We ran r²SCAN on MnCo3Ga4 (P4/mmm) and found that its modulus of rigidity is 71.9 GPa, its elastic modulus (E) is 185 GPa, its Poisson ratio (ν) is 0.29, its density is 8.70 g cm⁻³, its bulk modulus is 146 GPa and its A^U is 1.3.
When W9Si glass is calculated with r²SCAN (remark: a learned potential made the glass; some cells are partly ordered; this method failed its lab check), the total thermal conductivity (T = 600 K) is 10.3 W/(m K).
When SrSi7P10(010) surface (P1) is calculated with r²SCAN (remark: may be polar), the surface formation energy is 0.8 J/m^2.
When ordered CuTe0.5Se1.5 (Cc) is calculated with Boltzmann equation in r2SCAN+rVV10, the relative coherence contribution to the lattice thermal conductivity at room temperature (BTE, r2SCAN) is 17.99 %, the lattice thermal conductivity anisotropy ratio κ_max/κ_min at room temperature (BTE, r2SCAN) is 1.36, the worst-direction phonon thermal conductivity kph at room temperature (Boltzmann transport, r2SCAN) is 0.85 W/(m K), the mean ratio of phonon line width to phonon frequency at room temperature (DFT-BTE, r2SCAN) is 6.72 % and the mean phonon thermal conductivity κph at room temperature calculated using r2SCAN with van der Waals corrections is 0.953 W/(m K).